First-principles data

| Formula | Symmetry | Case | Functional | Result | experimental value |
|---|---|---|---|---|---|
| Ti9Be8Si4Te3 | P-62m | - | r2SCAN | compression modulus 122 GPa | - |
| SbBr2 | C2/m | - | r2SCAN+D4 | calculated minimum direct energy gap 1.66 eV | - |
| SrBaI3 | Cmc21 | - | r2SCAN+rVV10 | crystal density 4.81 g/cm^3; energy relative to the most stable decomposition products 28 meV atom⁻¹; E_coh 3.52 eV atom⁻¹ | - |
| ordered Si0.5Ge0.5 | P-3m1 | +1.2% uniaxial strain along [0001] | PBEsol | elastic tensor component C44 42.53 GPa; strain energy 1.666 meV atom⁻¹; tension-positive uniaxial stress 2.094 GPa; Poisson's ratio from the Hill-averaged bulk and shear moduli 0.223; longitudinal sound speed in the polycrystalline material 6.169 km s⁻¹; shear sound speed (polycrystalline) 3.682 km s⁻¹ | - |
| MgCN2 | R-3m | - | PET-OMAD-S (machine-learned potential) | minimum optical phonon frequency ω_min at the Γ point (imaginary modes negative) 240.1 cm-1 | - |
| Nb5LaK2O15 | P4/mbm | - | r2SCAN | V/N 14 Å^3/atom | - |
| NbS2ICl | C2/m | - | r2SCAN+rVV10 | V/N 26 Å^3/atom | - |
| NiRbCsAs2 | Cmcm | - | r2SCAN | crystal density 4.69 g/cm^3; energy relative to the most stable decomposition products -13 meV atom⁻¹; E_coh 2.91 eV atom⁻¹ | - |
| CsBe2Cl5 | P31m | - | r2SCAN+rVV10 | wavenumber of the lowest optical phonon at the Γ point 59 cm-1; highest phonon frequency at Γ with the non-analytical term correction 749 cm-1 | - |
| FeB (iron monoboride) | I41/amd | (110) facet, 6.2 Å film | r2SCAN | magnetization M 0.9 μB/atom | - |
| rock-salt sodium iodide | - | at 0.5 GPa | PBEsol | calculated energy gap 3.7 eV | NaI (Fm-3m) at ambient pressure: band gap 5.9 eV |
| Ir5Y2B4 | Fmmm | - | PBEsol | PBEsol orientation-averaged coefficient of linear thermal expansion α at 300 K in the full quasiharmonic approximation 6.3 10⁻⁶/K; PBEsol percentage of the other modes' thermal expansion cancelled at 300 K by phonons that stiffen on expansion 0.0 % | - |
| Cu2Pt | I4/mmm | - | LDA | electronic density of states near the Fermi level (within about 0.2 eV) 0.363 states/eV per atom; ⟨vF⟩ 8.013 10⁵ m/s | - |
| ZnPd2Sr2 | Immm | - | r2SCAN | ΔEf -0.6 eV atom⁻¹ | - |
| VMoC2 | P-3m1 | - | PBEsol | phonon-limited basal-plane resistivity at 300 K 34.03 μΩ cm; phonon-limited resistivity along the c axis at 300 K 34.04 μΩ cm; EPC constant λ 0.830; mean free path of electrons at 300 K 2.415 nm | - |
| MoZrSe4 | Cm | 2D sheet, 1 layer | PBE+D3(BJ) | energy of cleavage 0.6 J m⁻² | - |